Tl3SbS3 (No. 160) by a fit to the RPA's screening (on r2SCAN's bands) → range-separation parameter μ 1.18 Å⁻¹
TlInCl2 (No. 225) by a fit to the RPA's screening (on r2SCAN's bands) → range-separation parameter μ 1.21 Å⁻¹
AgGaSiS4 (No. 82) by a fit to the RPA's screening (on r2SCAN's bands) → range-separation parameter μ 1.27 Å⁻¹
AgAlSe2 (No. 115) by a fit to the RPA's screening (on r2SCAN's bands) → range-separation parameter μ 1.21 Å⁻¹